We ran r²SCAN on NiSi₂P₃(010) [Imm2] (outermost layer SiP, subsurface NiP) and found that its isotropic part of the surface stress tensor (positive for tension) is 3.8 N/m.

We ran r²SCAN on ZrNi₄As₂(211) [P4₂/mnm] (outermost layer Ni, subsurface NiAs) and found that its isotropic part of the surface stress tensor (positive for tension) is 1.7 N/m.

When GaVO₂(011̄5) [R3̄m] (outermost layer half a layer of Ga, subsurface O) is calculated with r²SCAN, the isotropic part of the surface stress tensor (positive for tension) is -1.0 N/m.

We ran r²SCAN on the (101) surface of B19 TiPt [Pmma] (ending in Ti over Pt) and found that its isotropic part of the surface stress tensor (positive for tension) is 0.5 N/m.

When CoNi₃Si₈(100) [Pm3̄m] (outermost layer half a layer of Ni, subsurface 4 Si) is calculated with r²SCAN, the isotropic part of the surface stress tensor (positive for tension) is 0.5 N/m.

We ran r²SCAN on Nb₃Au(110) [Pm3̄n] (outermost layer half a layer of Au, subsurface Nb) and found that its isotropic part of the surface stress tensor (positive for tension) is 2.0 N/m.

When cubic Laves phase CaPd₂(110) (outermost layer half a layer of Pd, subsurface CaPd) is calculated with r²SCAN, the isotropic part of the surface stress tensor (positive for tension) is 1.1 N/m.

We ran r²SCAN on Sr₂BiIrO₆(112̄0) [R3̄] (outermost layer O, subsurface O and O) and found that its isotropic part of the surface stress tensor (positive for tension) is 0.4 N/m.

When Y₆PtSe₅(131) [C2/m] (outermost layer Y₆PtSe₅, subsurface Y₆PtSe₅) is calculated with r²SCAN, the isotropic part of the surface stress tensor (positive for tension) is 1.6 N/m.

When Pd₅AgP(101) [P4/mmm] (outermost layer half a layer of Pd, subsurface Pd and Pd) is calculated with r²SCAN, the isotropic part of the surface stress tensor (positive for tension) is 1.6 N/m.

We ran r²SCAN+rVV10 on the (10-10) surface of CH3O3PPb [R-3] (ending in H (out of H2O) over H, HC (out of H3CPO), H, H, CO, O (out of HO), H2P (out of H2CP), Pb, O, HO (out of H2O) and CO) and found that its isotropic part of the surface stress tensor (positive for tension) is 0.1 N/m.

When Fe₃GaGe₂(101̄0) [P6/mmm] (outermost layer half a layer of FeGa, subsurface Ge) is calculated with r²SCAN, the isotropic part of the surface stress tensor (positive for tension) is 0.5 N/m.

We ran r²SCAN on LaMg₂Ni(001) [Cmcm] (outermost layer Mg, subsurface LaNi) and found that its isotropic part of the surface stress tensor (positive for tension) is 1.1 N/m.

We ran r²SCAN on the (10-10) surface of Zr6FeTe2 [P-62m] (ending in Zr over Te) and found that its isotropic part of the surface stress tensor (positive for tension) is 0.0 N/m.

When BaP₂(101̄) [P2₁/c] (outermost layer half a layer of Ba, subsurface Ba and P) is calculated with r²SCAN+rVV10, the isotropic part of the surface stress tensor (positive for tension) is 0.9 N/m.

We ran r²SCAN on VOs(111) [Pm3̄m] (outermost layer half a layer of Os, subsurface V) and found that its isotropic part of the surface stress tensor (positive for tension) is 1.9 N/m.

When WNiP₂(0001) [P6₃/mmc] (outermost layer half a layer of Ni, subsurface P) is calculated with r²SCAN, the isotropic part of the surface stress tensor (positive for tension) is 2.9 N/m.

We ran r²SCAN on LaP₅(001) [P2₁/m] (outermost layer La, subsurface 2 P) and found that its isotropic part of the surface stress tensor (positive for tension) is -1.1 N/m.

When trirutile CoSb₂O₆(001) (outermost layer half a layer of CoO₂, subsurface SbO₂) is calculated with r²SCAN+U, the isotropic part of the surface stress tensor (positive for tension) is -0.7 N/m.

When TbCo₂Si₂(103) [I4/mmm] (outermost layer Co, subsurface Si) is calculated with r²SCAN, the isotropic part of the surface stress tensor (positive for tension) is -0.2 N/m.

When Heusler YAg₂In(111) (outermost layer half a layer of In, subsurface Ag) is calculated with r²SCAN, the isotropic part of the surface stress tensor (positive for tension) is 0.7 N/m.

When Bi₂CuSnS₅(100) [Cmc2₁] (outermost layer Bi₂CuSnS₅, subsurface Bi₂CuSnS₅) is calculated with r²SCAN, the isotropic part of the surface stress tensor (positive for tension) is 0.5 N/m.

When LaRhGe₃(100) [I4mm] (outermost layer LaRhGe₃, subsurface LaRhGe₃) is calculated with r²SCAN, the isotropic part of the surface stress tensor (positive for tension) is 2.2 N/m.

We ran r²SCAN on Hf₃Zr₂Fe₂(201̄) [C2/m] (outermost layer half a layer of Zr, subsurface Hf) and found that its isotropic part of the surface stress tensor (positive for tension) is 0.6 N/m.

When HgCd₃Te₄(001) [I4̄2m] (outermost layer half a layer of Cd, subsurface 2 Te) is calculated with r²SCAN+rVV10, the isotropic part of the surface stress tensor (positive for tension) is 0.2 N/m.

When Ce₂CoSi₃(101̄0) [P6/mmm] (outermost layer half a layer of Ce, subsurface 2 Si) is calculated with r²SCAN, the isotropic part of the surface stress tensor (positive for tension) is 0.5 N/m.

When B33 ZrNi(001) [Cmcm] (outermost layer ZrNi, subsurface ZrNi) is calculated with r²SCAN, the isotropic part of the surface stress tensor (positive for tension) is 1.8 N/m.

We ran r²SCAN on the (10-12) surface of Ca3SeS2 [P-3m1] (ending in Ca3SeS2 over Ca3SeS2) and found that its isotropic part of the surface stress tensor (positive for tension) is 1.1 N/m.

When Y₂CrS₄(010) [Pca2₁] (outermost layer S (out of YCrS₃), subsurface YCrS₂ (out of YCrS₃) and Y) is calculated with r²SCAN, the isotropic part of the surface stress tensor (positive for tension) is 0.0 N/m.

We ran r²SCAN on Sr₂Au₃InGe₄(001) [P4̄m2] (outermost layer half a layer of AuIn, subsurface Ge) and found that its isotropic part of the surface stress tensor (positive for tension) is -0.3 N/m.

We ran r²SCAN on Sm(111) [Fm3̄m] (outermost layer Sm, subsurface Sm) and found that its isotropic part of the surface stress tensor (positive for tension) is 0.6 N/m.

When Zr₄AlC₂(001) [Cmcm] (outermost layer half a layer of ZrAl, subsurface Zr) is calculated with r²SCAN, the isotropic part of the surface stress tensor (positive for tension) is 4.3 N/m.